Ti3V2W(PO4)6 in R3 was studied in r2SCAN+U, where its ΔE to next VB (same spin) equals 0.22 eV and its energy spacing ΔE between the α- and β-spin valence-band tops equals 0.18 eV. Within r2SCAN+rVV10, Cs2Sc2PaSe6 in C2/m is found to have a ΔE to next VB (same spin) of 1.72 eV and an energy spacing ΔE between the α- and β-spin valence-band tops of 1.62 eV. Within r2SCAN+rVV10, CsPuHBr6 in P1 is found to have a ΔE to next VB (same spin) of 0.03 eV. Ba5Yb8Zn4O21 in I4/m was studied in DFT-r2SCAN, where its ΔE to next VB (same spin) equals 0.10 eV. Within DFT-r2SCAN, SrCaCuO3 in Imm2 is found to have a ΔE to next VB (same spin) of 0.98 eV. Within r2SCAN+U+rVV10, WOCl3 in P42/mnm is found to have a ΔE to next VB (same spin) of 0.03 eV. Within r2SCAN+rVV10, Rb3NpSb3Se8 in R-3m is found to have a ΔE to next VB (same spin) of 0.17 eV. AgGeH2F8 in P-1 was studied in r2SCAN+rVV10, where its ΔE to next VB (same spin) equals 0.18 eV. CoAl2Br8 in C2/m was studied in r2SCAN+U+rVV10, where its ΔE to next VB (same spin) equals 0.00 eV. Within DFT-r2SCAN, Ag3Hf2F14 in P-1 is found to have a ΔE to next VB (same spin) of 0.00 eV. Within r2SCAN+U, BaFeCr2O8 in P-1 is found to have a ΔE to next VB (same spin) of 1.44 eV. Within r2SCAN+U, GeVO4 in I4_1md is found to have a ΔE to next VB (same spin) of 0.04 eV. Within r2SCAN+U, YAc2MoO6 in P2_1/c is found to have a ΔE to next VB (same spin) of 0.03 eV. Na2Co(SeO4)2 in P-1 was studied in r2SCAN+U, where its ΔE to next VB (same spin) equals 0.12 eV. Within r2SCAN+U, CsNiPdF5 in Imma is found to have a ΔE to next VB (same spin) of 0.85 eV. CaZnNp2O8 in Cmmm was studied in DFT-r2SCAN, where its ΔE to next VB (same spin) equals 0.00 eV. Within r2SCAN+U, Na3Fe2O6 in C2 is found to have a ΔE to next VB (same spin) of 0.67 eV. Within DFT-r2SCAN, AgPdGaF6 in P4_2nm is found to have a ΔE to next VB (same spin) of 0.00 eV. Within r2SCAN+U, Co2As2O7 in P-1 is found to have a ΔE to next VB (same spin) of 0.04 eV. Within DFT-r2SCAN, Cu3In2(PO4)4 in P21/c is found to have a ΔE to next VB (same spin) of 0.01 eV. Within r2SCAN+rVV10, KLaMnTe3 in Cmcm is found to have a ΔE to next VB (same spin) of 0.00 eV. Ca3Ti2Si3O12 garnet was studied in r2SCAN+U, where its ΔE to next VB (same spin) equals 0.00 eV. Within DFT-r2SCAN, Ca2CuFeO3S in P4/nmm is found to have a ΔE to next VB (same spin) of 0.00 eV. GaPuCl5 in C2/c was studied in r2SCAN+rVV10, where its ΔE to next VB (same spin) equals 0.03 eV.